Computed values

When monoclinic MgKBO3 in C2/c is calculated with DFT-r2SCAN, the volume of the conventional unit cell (Z = 4) is 278.5 Å³. We ran DFT-HSE06 on orthorhombic Zr2ScKO6 in Imm2 and found that its volume of the conventional unit cell (Z = 2) is 257.6 Å³. We ran MACE-MPA-0 (machine-learned potential) on Ga3Cd2 in R-3m and found that its volume of the conventional unit cell (hexagonal axes) is 319.0 Å³ and its number of formula units Z is 3. We ran DFT-r2SCAN on tetragonal RhNiP in P4/nmm and found that its volume of the conventional unit cell (Z = 2) is 71.04 Å³. We ran DFT (LDA) on hexagonal ordered ZrSe1.5Te0.5 in P-6m2 and found that its volume of the conventional unit cell (12 atoms) is 294.2 Å³. When hexagonal Zn3Pd2Ba in P6/mmm is calculated with r2SCAN+rVV10, the volume of the conventional unit cell is 115.3 Å³ and the number of atoms in the cell is 6. When cubic caesium telluride in Fm-3m is calculated with r2SCAN+rVV10, the volume of the conventional unit cell (Z = 4) is 695.5 Å³. When triclinic C3H6N10O3 in P1 is calculated with r2SCAN+D3(BJ), the volume of the conventional unit cell (22 atoms) is 202.8 Å³. When monoclinic CoCa2TeO6 in P21/c is calculated with DFT-PBEsol, the volume of the conventional unit cell is 232.2 Å³, the number of formula units Z is 2 and the volume per atom is 11.61 Å³. We ran MACE-MPA-0 (machine-learned potential) on monoclinic lead(II) sulfite in P21/m and found that its volume of the conventional unit cell is 157.5 Å³, its number of atoms in the cell is 10 and its volume per atom is 15.75 Å³. We ran PET-MAD-S 1.6 (machine-learned potential) on Sc2InN3 in C2/m and found that its volume of the conventional unit cell is 282.2 Å³, its number of atoms in the cell is 24 and its volume per atom is 11.76 Å³. We ran DFT-HSE06 on trigonal Sc2O2Se in P-3m1 and found that its volume of the conventional unit cell (5 atoms) is 71.58 Å³ and its volume per atom is 14.32 Å³. When Na3AgPd2Te4 in Pmn21 is calculated with r2SCAN+rVV10, the volume of the conventional unit cell (20 atoms) is 516.6 Å³ and the volume per atom is 25.83 Å³. We ran DFT (LDA) on TaNbCo5Ni in P4/mmm and found that its volume of the conventional unit cell (Z = 1) is 90.30 Å³. We ran DFT-PBE on monoclinic ordered In0.25Ga0.75As in Cm and found that its volume of the conventional unit cell is 403.1 Å³ and its number of atoms in the cell is 16. When orthorhombic AlInCaS4 in Cmcm is calculated with r2SCAN+rVV10, the volume of the conventional unit cell is 668.4 Å³ and the number of formula units Z is 4. When C2H3AgClN in P21/m is calculated with rev-vdW-DF2, the volume of the conventional unit cell (16 atoms) is 215.8 Å³. We ran HSE06+D3(BJ) on Y2HfN2 in C2/m and found that its volume of the conventional unit cell (10 atoms) is 159.5 Å³ and its volume per atom is 15.95 Å³. We ran DFT-PBE on orthorhombic SnIn3Cu2Ag2 in Pmm2 and found that its volume of the conventional unit cell (Z = 1) is 162.1 Å³. When tetragonal In5PAs4 in I-4m2 is calculated with PET-OMAD-S (machine-learned potential), the volume of the conventional unit cell is 553.4 Å³ and the number of formula units Z is 2. We ran DFT-r2SCAN on MnPt8 in I4/mmm and found that its volume of the conventional unit cell is 272.5 Å³ and its number of formula units Z is 2. When orthorhombic CuMg2 in Fddd is calculated with DFT-r2SCAN, the volume of the conventional unit cell is 851.5 Å³ and the number of formula units Z is 16. When rhombohedral Ge3Sn6C in R3m is calculated with DFT-r2SCAN, the volume of the conventional unit cell (hexagonal axes) is 824.5 Å³ and the number of formula units Z is 3. When rhombohedral WY6O12 in R-3 is calculated with r2SCAN+rVV10, the volume of the conventional unit cell (hexagonal axes, Z = 3) is 763.2 Å³. We ran revPBE+D3 on CsErZnTe3 in Cmcm and found that its volume of the conventional unit cell (Z = 4) is 825.1 Å³. When trigonal Zn2LaSrSi2 in P-3m1 is calculated with BLYP, the volume of the conventional unit cell is 147.5 Å³, the number of formula units Z is 1 and the volume per atom is 24.58 Å³. We ran SCAN on tetragonal PbGe4SiN8 in I-4 and found that its volume of the conventional unit cell is 337.2 Å³, its number of formula units Z is 2 and its volume per atom is 12.04 Å³. We ran rev-vdW-DF2 on cubic Rb3I in Pm-3m and found that its volume of the conventional unit cell (Z = 1) is 380.9 Å³. We ran DFT-PBE on hexagonal RhLi2 in P6/mmm and found that its volume of the conventional unit cell is 40.44 Å³ and its number of formula units Z is 1. We ran DFT-r2SCAN on W2Mo in I4/mmm and found that its volume of the conventional unit cell is 94.86 Å³ and its number of formula units Z is 2. When tetragonal calcium sulphate in I-4 is calculated with DFT-r2SCAN, the volume of the conventional unit cell is 151.9 Å³, the number of atoms in the cell is 12 and the volume per atom is 12.66 Å³. When tetragonal Ni6FeZr in P4/mmm is calculated with r2SCAN+rVV10, the volume of the conventional unit cell (8 atoms) is 93.87 Å³.